Simulation summary

Formula, Functional, Remark, Result
amorphous indium tungsten oxide (W/(In+W) = 0.13), r²SCAN+rVV10, a learned potential made the glass, isochoric specific heat capacity from harmonic phonons at 500 K 0.403 kJ/(kg K); isochoric specific heat capacity from harmonic phonons at 600 K 0.415 kJ/(kg K)
a-Se0.63Sb0.32S0.05, r²SCAN+rVV10, a learned potential made the glass, isochoric specific heat capacity from harmonic phonons at 100 K 0.209 kJ/(kg K); isochoric specific heat capacity from harmonic phonons at 150 K 0.240 kJ/(kg K); isochoric specific heat capacity from harmonic phonons at 200 K 0.254 kJ/(kg K); isochoric specific heat capacity from harmonic phonons at 250 K 0.262 kJ/(kg K); isochoric specific heat capacity from harmonic phonons at room temperature 0.266 kJ/(kg K); isochoric specific heat capacity from harmonic phonons at 400 K 0.270 kJ/(kg K)
a-SiGeOx (Si:Ge = 65:35), r²SCAN+rVV10, a learned potential made the glass, isochoric specific heat capacity from harmonic phonons at 500 K 0.796 kJ/(kg K); isochoric specific heat capacity from harmonic phonons at 600 K 0.843 kJ/(kg K)
a-Bi0.55Te0.45O1.72, r²SCAN+rVV10, a learned potential made the glass, isochoric specific heat capacity from harmonic phonons at 500 K 0.313 kJ/(kg K); isochoric specific heat capacity from harmonic phonons at 600 K 0.320 kJ/(kg K)
a-Ta0.54Si0.3Al0.08La0.08O2.19, r²SCAN+rVV10, a learned potential made the glass, isochoric specific heat capacity from harmonic phonons at 500 K 0.439 kJ/(kg K); isochoric specific heat capacity from harmonic phonons at 600 K 0.460 kJ/(kg K)
a-Hf0.85Si0.1Al0.05Ox, r²SCAN+rVV10, a learned potential made the glass, isochoric specific heat capacity from harmonic phonons at 100 K 0.120 kJ/(kg K); isochoric specific heat capacity from harmonic phonons at 150 K 0.179 kJ/(kg K); isochoric specific heat capacity from harmonic phonons at 200 K 0.227 kJ/(kg K); isochoric specific heat capacity from harmonic phonons at 250 K 0.263 kJ/(kg K); isochoric specific heat capacity from harmonic phonons at room temperature 0.291 kJ/(kg K); isochoric specific heat capacity from harmonic phonons at 400 K 0.327 kJ/(kg K)
amorphous silicon barium oxynitride (Si0.87Ba0.13O0.66N0.807), r²SCAN+rVV10, a learned potential made the glass, isochoric specific heat capacity from harmonic phonons at 100 K 0.189 kJ/(kg K); isochoric specific heat capacity from harmonic phonons at 150 K 0.305 kJ/(kg K); isochoric specific heat capacity from harmonic phonons at 200 K 0.407 kJ/(kg K); isochoric specific heat capacity from harmonic phonons at 250 K 0.496 kJ/(kg K); isochoric specific heat capacity from harmonic phonons at room temperature 0.570 kJ/(kg K); isochoric specific heat capacity from harmonic phonons at 400 K 0.682 kJ/(kg K)
a-Se0.55Sb0.4S0.05, r²SCAN+rVV10, a learned potential made the glass, isochoric specific heat capacity from harmonic phonons at 100 K 0.202 kJ/(kg K); isochoric specific heat capacity from harmonic phonons at 150 K 0.232 kJ/(kg K); isochoric specific heat capacity from harmonic phonons at 200 K 0.246 kJ/(kg K); isochoric specific heat capacity from harmonic phonons at 250 K 0.253 kJ/(kg K); isochoric specific heat capacity from harmonic phonons at room temperature 0.256 kJ/(kg K); isochoric specific heat capacity from harmonic phonons at 400 K 0.261 kJ/(kg K)
amorphous Co0.55B0.22Zr0.18Sc0.05 alloy, DFT-r2SCAN, a learned potential made the glass, isochoric specific heat capacity from harmonic phonons at 500 K 0.441 kJ/(kg K); isochoric specific heat capacity from harmonic phonons at 600 K 0.448 kJ/(kg K)
amorphous Co40B34Fe26, DFT-r2SCAN, a learned potential made the glass, isochoric specific heat capacity from harmonic phonons at 100 K 0.218 kJ/(kg K); isochoric specific heat capacity from harmonic phonons at 150 K 0.327 kJ/(kg K); isochoric specific heat capacity from harmonic phonons at 200 K 0.400 kJ/(kg K); isochoric specific heat capacity from harmonic phonons at 250 K 0.450 kJ/(kg K); isochoric specific heat capacity from harmonic phonons at room temperature 0.484 kJ/(kg K); isochoric specific heat capacity from harmonic phonons at 400 K 0.526 kJ/(kg K)
amorphous Si64Al36 oxynitride with 55% N, r²SCAN+rVV10, a learned potential made the glass, isochoric specific heat capacity from harmonic phonons at 500 K 0.976 kJ/(kg K); isochoric specific heat capacity from harmonic phonons at 600 K 1.04 kJ/(kg K)
amorphous Hf50Si40Nb10 oxide, r²SCAN+rVV10, a learned potential made the glass, isochoric specific heat capacity from harmonic phonons at 100 K 0.148 kJ/(kg K); isochoric specific heat capacity from harmonic phonons at 150 K 0.223 kJ/(kg K); isochoric specific heat capacity from harmonic phonons at 200 K 0.283 kJ/(kg K); isochoric specific heat capacity from harmonic phonons at 250 K 0.330 kJ/(kg K); isochoric specific heat capacity from harmonic phonons at room temperature 0.368 kJ/(kg K); isochoric specific heat capacity from harmonic phonons at 400 K 0.420 kJ/(kg K)